SiO2(101) [P43212]/YNiBi(110) heterojunction
functional: r2SCAN+rVV10 with HSE06 band edges
valence offset (film less substrate): -4.66 eV
conduction offset (film less substrate): 2.71 eV